HfTiInN (P-3m1) / PET-MAD-S 1.6 (machine-learned potential) / volume of the unit cell 125.4 Å³ / number of formula units Z 2
TaYO4 (I41md) / GGA-PBEsol / unit cell volume (Z = 4) 313.7 Å³
GaBrF (P21/c) / r2SCAN+rVV10 / unit-cell volume (Z = 4) 287.9 Å³
Sc4TiO8 (Amm2) / r²SCAN / unit cell volume 668.7 Å³ / number of formula units Z 4 / volume per atom 12.86 Å³
NTe2O (P-1) / rVV10 / unit-cell volume (16 atoms) 332.9 Å³
Ti5Pd6Sn (Immm) / r²SCAN / cell volume V (24 atoms) 380.4 Å³
Co3Cu3Sn2 (R-3m) / GGA-PBE / volume of the conventional unit cell (hexagonal axes, Z = 3) 331.0 Å³
KAuPo (Pmma) / GGA-PBEsol / unit-cell volume (6 atoms) 216.6 Å³
PtCu2Au5 (Pbam) / r²SCAN / unit-cell volume 253.0 Å³ / number of atoms in the cell 16
ZnHgTe2 (P-4m2) / LDA / cell volume V 121.9 Å³ / number of formula units Z 1
Cu3Ta13 (Amm2) / r2SCAN+SOC / conventional cell volume 543.4 Å³ / number of atoms in the cell 32 / volume per atom 16.98 Å³
Hg4CdSe4Te (Imm2) / PET-MAD-S 1.6+D3(BJ) (machine-learned potential) / unit cell volume 604.3 Å³ / number of formula units Z 2 / volume per atom 30.21 Å³